Task: estimate the r2SCAN+rVV10 with HSE06 band edges result for rhombohedral LaAlO3 (10-14) on rhombohedral BiAlO3 (11-20).
Answer: conduction band offset ΔE_c (positive if lower in BiAlO3) 1.34 eV

Q: What does HSE give for cubic GaP (110) on cubic BeTe (110) (remark: this method missed its lab check)?
A: The conduction band offset ΔE_c (positive if lower in BeTe) is -0.57 eV.

Q: What does r2SCAN+rVV10 give for I-42d CuInSe2(110) on F-43m CdS(110) (remark: this method missed its lab check)?
A: The conduction band offset ΔE_c (positive if lower in CdS) is -0.13 eV.
As measured, the interface of CdS with CuInSe2 has a conduction band offset of 0 eV (in size, film, Cu-poor polycrystalline CuInSe2, chemical-bath CdS, S/Se intermixed interface, inverse photoemission and photoemission).

Task: estimate the HSE result for cubic GaAs (110) on tetragonal CuInS2 (110) (remark: this method missed its lab check).
Answer: conduction band offset ΔE_c (positive if lower in CuInS2) 0.66 eV

Task: estimate the r2SCAN+rVV10 with HSE06 band edges result for orthorhombic Sr2Si (001) on orthorhombic LaAsTe (100).
Answer: conduction band offset ΔE_c (positive if lower in LaAsTe) 0.26 eV

Task: estimate the r2SCAN+rVV10 with dielectric-dependent hybrid r2SCAN band edges result for cubic InP (110) on cubic ZnTe (110) (remark: this method missed its lab check).
Answer: conduction band offset ΔE_c (positive if lower in ZnTe) -1.07 eV

Q: What does r2SCAN+rVV10 with HSE06 band edges give for Cmcm Ca3VN3(100) on Pm-3m Sr3BiN(100)?
A: The conduction band offset ΔE_c (positive if lower in Sr3BiN) is 0.82 eV.

Task: estimate the r2SCAN+rVV10 result for cubic BeTe (110) on cubic CdS (110) (remark: this method missed its lab check).
Answer: conduction band offset ΔE_c (positive if lower in CdS) 1.70 eV